Simulation summary

Li6ReO6 (P-1, No. 2) | r2SCAN | number of electrons in occupied 5d states per Re atom: 4.1 | mean energy of the filled rhenium 5d states measured from the valence band edge: -6.41 eV | number of electrons in occupied 2p states per O atom: 5.1 | mean energy of the filled oxygen 2p states measured from the valence band edge: -4.45 eV
AcNBr (C2/m, No. 12) | r²SCAN+rVV10 | number of electrons in occupied 4p states per Br atom: 5.2 | mean energy of the filled bromine 4p states measured from the valence band edge: -3.56 eV
LaGdO2Te (I4mm) | r2SCAN | number of electrons in occupied 5d states per La atom: 1.4 | mean energy of the filled lanthanum 5d states measured from the valence band edge: -3.57 eV | number of electrons in occupied 4f states per La atom: 0.2 | mean energy of the filled lanthanum 4f states measured from the valence band edge: -2.76 eV | number of electrons in occupied 5d states per Gd atom: 1.4 | mean energy of the filled gadolinium 5d states measured from the valence band edge: -3.58 eV
Y3Au3Ga8 (C2/m, No. 12) | r2SCAN | number of electrons in occupied 4p states per Ga atom: 2.2 | occupied Ga 4p band center relative to the Fermi level: -3.74 eV
Ti2ZnC (R-3m) | r2SCAN | number of electrons in occupied 3d states per Ti atom: 2.9 | occupied Ti 3d band center relative to the Fermi level: -2.22 eV | number of electrons in occupied 3d states per Zn atom: 10 | occupied Zn 3d band center relative to the Fermi level: -7.14 eV | number of electrons in occupied 2p states per C atom: 3.4 | occupied C 2p band center relative to the Fermi level: -3.52 eV
ZnAl2(SeO3)4 (Pc, No. 7) | r2SCAN | number of electrons in occupied 2p states per O atom: 5.0 | mean energy of the filled oxygen 2p states measured from the valence band edge: -3.07 eV
Hf3Ni3PdAs4 (Pm, No. 6) | r2SCAN | number of electrons in occupied 4s states per As atom: 1.5 | occupied As 4s band center relative to the Fermi level: -12.36 eV | number of electrons in occupied 4p states per As atom: 3.8 | occupied As 4p band center relative to the Fermi level: -4.55 eV
C12H11ClO (Cc, No. 9) | r²SCAN+rVV10 | number of electrons in occupied 2p states per C atom: 2.7 | mean energy of the filled carbon 2p states measured from the valence band edge: -4.88 eV | number of electrons in occupied 1s states per H atom: 0.7 | mean energy of the filled hydrogen 1s states measured from the valence band edge: -5.23 eV | number of electrons in occupied 2p states per O atom: 4.6 | mean energy of the filled oxygen 2p states measured from the valence band edge: -3.33 eV
Nd6N3S4Cl (Pnma) | r2SCAN | number of electrons in occupied 5d states per Nd atom: 1.7 | mean energy of the filled neodymium 5d states measured from the valence band edge: -2.46 eV | number of electrons in occupied 2p states per N atom: 4.0 | mean energy of the filled nitrogen 2p states measured from the valence band edge: -1.12 eV | number of electrons in occupied 3p states per S atom: 4.7 | mean energy of the filled sulfur 3p states measured from the valence band edge: -2.04 eV
Sr2HIO6 (P1) | r2SCAN | number of electrons in occupied 1s states per H atom: 0.3 | mean energy of the filled hydrogen 1s states measured from the valence band edge: -6.33 eV | number of electrons in occupied 5p states per I atom: 1.4 | mean energy of the filled iodine 5p states measured from the valence band edge: -5.53 eV | number of electrons in occupied 2p states per O atom: 5.1 | mean energy of the filled oxygen 2p states measured from the valence band edge: -2.00 eV
NiMn2Se3 (P2_1/m, No. 11) | r²SCAN+rVV10 | number of electrons in occupied 3d states per Ni atom: 8.8 | occupied Ni 3d band center relative to the Fermi level: -2.24 eV | number of electrons in occupied 3d states per Mn atom: 5.4 | occupied Mn 3d band center relative to the Fermi level: -3.43 eV | number of electrons in occupied 4p states per Se atom: 4.8 | occupied Se 4p band center relative to the Fermi level: -3.60 eV
CsLiLa2S4 (Cmcm) | r²SCAN+rVV10 | number of electrons in occupied 5p states per Cs atom: 6.0 | mean energy of the filled cesium 5p states measured from the valence band edge: -7.05 eV | number of electrons in occupied 5d states per La atom: 1.7 | number of electrons in occupied 4f states per La atom: 0.2 | mean energy of the filled lanthanum 4f states measured from the valence band edge: -0.80 eV | number of electrons in occupied 3p states per S atom: 4.9
Co4Si (P-1, No. 2) | r2SCAN | number of electrons in occupied 3d states per Co atom: 7.8 | occupied Co 3d band center relative to the Fermi level: -2.72 eV | number of electrons in occupied 3p states per Si atom: 3.2 | occupied Si 3p band center relative to the Fermi level: -5.10 eV
CuSbAs2 (I-42d, No. 122) | r²SCAN+rVV10 | number of electrons in occupied 3d states per Cu atom: 9.7 | occupied Cu 3d band center relative to the Fermi level: -3.31 eV | number of electrons in occupied 5s states per Sb atom: 1.6 | occupied Sb 5s band center relative to the Fermi level: -10.63 eV | number of electrons in occupied 5p states per Sb atom: 2.9 | number of electrons in occupied 4s states per As atom: 1.7
SrMg2FeH8 (P-3m1, No. 164) | r2SCAN | number of electrons in occupied 3d states per Fe atom: 7.3 | mean energy of the filled iron 3d states measured from the valence band edge: -0.87 eV | number of electrons in occupied 1s states per H atom: 1.5 | mean energy of the filled hydrogen 1s states measured from the valence band edge: -3.40 eV
Rb2CdSnBr6 (R-3, No. 148) | r²SCAN+rVV10 | number of electrons in occupied 4p states per Rb atom: 6.0 | mean energy of the filled rubidium 4p states measured from the valence band edge: -10.41 eV | number of electrons in occupied 4d states per Cd atom: 10 | mean energy of the filled cadmium 4d states measured from the valence band edge: -8.22 eV | number of electrons in occupied 5s states per Sn atom: 1.9 | mean energy of the filled tin 5s states measured from the valence band edge: -5.08 eV
MgNiPd2 (P4/mmm, No. 123) | r2SCAN | number of electrons in occupied 3d states per Ni atom: 8.8 | occupied Ni 3d band center relative to the Fermi level: -1.63 eV | number of electrons in occupied 4d states per Pd atom: 9.5 | occupied Pd 4d band center relative to the Fermi level: -3.24 eV
Ca2Mg3Cu4 (C2/m) | r2SCAN | number of electrons in occupied 3d states per Cu atom: 9.9 | occupied Cu 3d band center relative to the Fermi level: -3.12 eV
ZrRu4Sn3 (I4/mmm, No. 139) | r2SCAN | number of electrons in occupied 5p states per Sn atom: 2.5 | occupied Sn 5p band center relative to the Fermi level: -4.77 eV
Ba3Ti4Nb4O21 (C2/c, No. 15) | r2SCAN | number of electrons in occupied 2p states per O atom: 4.9 | mean energy of the filled oxygen 2p states measured from the valence band edge: -2.20 eV
K2SrVB5O12 (P21) | r2SCAN | number of electrons in occupied 3p states per K atom: 6.0 | mean energy of the filled potassium 3p states measured from the valence band edge: -11.07 eV | number of electrons in occupied 3d states per V atom: 3.0 | mean energy of the filled vanadium 3d states measured from the valence band edge: -2.46 eV | number of electrons in occupied 2p states per B atom: 1.1 | mean energy of the filled boron 2p states measured from the valence band edge: -5.11 eV
TiCuGa (Imma) | r2SCAN | number of electrons in occupied 3d states per Ti atom: 2.9 | occupied Ti 3d band center relative to the Fermi level: -1.51 eV | number of electrons in occupied 3d states per Cu atom: 9.7 | occupied Cu 3d band center relative to the Fermi level: -3.58 eV | number of electrons in occupied 4s states per Ga atom: 1.1 | occupied Ga 4s band center relative to the Fermi level: -7.49 eV
Cu3Fe(PO4)4 (Pm, No. 6) | r²SCAN+U | number of electrons in occupied 2p states per O atom: 5.0 | occupied O 2p band center relative to the Fermi level: -3.15 eV
PrFe2Ge2 (I4/mmm, No. 139) | r2SCAN | number of electrons in occupied 4p states per Ge atom: 3.1 | occupied Ge 4p band center relative to the Fermi level: -3.04 eV
LaAc2NpO8 (P2/m, No. 10) | r2SCAN | number of electrons in occupied 5f states per Ac atom: 0.4 | mean energy of the filled actinium 5f states measured from the valence band edge: -1.65 eV | number of electrons in occupied 6d states per Np atom: 1.6 | mean energy of the filled neptunium 6d states measured from the valence band edge: -3.78 eV | number of electrons in occupied 5f states per Np atom: 3.6 | mean energy of the filled neptunium 5f states measured from the valence band edge: -2.21 eV
YPdPt4 (F-43m) | r2SCAN | number of electrons in occupied 4d states per Y atom: 2.0 | occupied Y 4d band center relative to the Fermi level: -3.08 eV | number of electrons in occupied 4d states per Pd atom: 9.5 | occupied Pd 4d band center relative to the Fermi level: -1.69 eV | number of electrons in occupied 5d states per Pt atom: 8.9 | occupied Pt 5d band center relative to the Fermi level: -3.41 eV
ZnIn2S4 (zinc thioindate) (P6_3mc, No. 186) | r²SCAN+rVV10 | number of electrons in occupied 3d states per Zn atom: 10 | mean energy of the filled zinc 3d states measured from the valence band edge: -5.88 eV | number of electrons in occupied 5s states per In atom: 0.9 | mean energy of the filled indium 5s states measured from the valence band edge: -7.33 eV | number of electrons in occupied 5p states per In atom: 1.5 | number of electrons in occupied 3p states per S atom: 4.8
Pb2CdTeO6 (C2/c, No. 15) | r2SCAN | number of electrons in occupied 6s states per Pb atom: 1.9 | mean energy of the filled lead 6s states measured from the valence band edge: -5.37 eV | number of electrons in occupied 6p states per Pb atom: 1.0 | mean energy of the filled lead 6p states measured from the valence band edge: -3.00 eV | number of electrons in occupied 4d states per Cd atom: 9.9 | mean energy of the filled cadmium 4d states measured from the valence band edge: -6.87 eV
Co2FeGa (P4/mmm, No. 123) | r2SCAN | number of electrons in occupied 3d states per Co atom: 7.9 | occupied Co 3d band center relative to the Fermi level: -2.47 eV | number of electrons in occupied 3d states per Fe atom: 6.6 | occupied Fe 3d band center relative to the Fermi level: -3.54 eV | number of electrons in occupied 4s states per Ga atom: 1.1 | occupied Ga 4s band center relative to the Fermi level: -7.88 eV
Ba2SnTaO6 (I4/m, No. 87) | r2SCAN | number of electrons in occupied 5p states per Ba atom: 5.9 | occupied Ba 5p band center relative to the Fermi level: -13.99 eV | number of electrons in occupied 5s states per Sn atom: 1.2 | occupied Sn 5s band center relative to the Fermi level: -6.39 eV | number of electrons in occupied 5p states per Sn atom: 1.0 | occupied Sn 5p band center relative to the Fermi level: -6.91 eV
Sc3GeTe2 (C2/c, No. 15) | r2SCAN | number of electrons in occupied 5s states per Te atom: 1.7 | occupied Te 5s band center relative to the Fermi level: -12.55 eV | number of electrons in occupied 5p states per Te atom: 4.7 | occupied Te 5p band center relative to the Fermi level: -4.21 eV
TiTa5Sn2 (P-4m2, No. 115) | r2SCAN | number of electrons in occupied 3d states per Ti atom: 2.9 | occupied Ti 3d band center relative to the Fermi level: -1.36 eV | number of electrons in occupied 5d states per Ta atom: 4.1 | occupied Ta 5d band center relative to the Fermi level: -1.90 eV | number of electrons in occupied 5s states per Sn atom: 1.2 | occupied Sn 5s band center relative to the Fermi level: -8.58 eV